Calculated properties

## Co2AlSi2 [P-3m1]
RPBE results
remark: +0.63 eV on another face
RPBE adsorption energy difference E_ads(N) − E_ads(O): 0.951 eV

## LaFeCoC2 [I-4m2]
r²SCAN results
electron-phonon interaction constant λ_el-ph: 0.28
share of the total EPC constant due to the three lowest-frequency phonon branches: 38 %
T_c: 0.00 K
T_c (anisotropic): 0.00 K
electronic specific heat coefficient γ including electron-phonon enhancement: 5.8 mJ/(K² mol of formula units)
D(E_F) including both spins: 0.38 per eV per atom

## Ag3(PO4)2 [P21/c]
r²SCAN results
average Bader volume of Ag: 16.3 Å3
average Bader volume of P: 2.9 Å3
average Bader volume of O: 14.3 Å3

## Yb2AgAuIn4 [Amm2]
r²SCAN results
ρ_calc: 9.872 g/cm3
average nearest-neighbour interatomic distance: 2.899 angstrom
unit cell dimension b: 4.601 angstrom
average nearest-neighbor distance around Au (CN = 9): 2.971 angstrom
average nearest-neighbor distance around Ag (CN = 9): 2.971 angstrom